Simulation summary

crystal	space group	functional	Sommerfeld parameter γ [mJ/(mol K²)]
WVZr	Imma	PBEsol+DMFT	10.341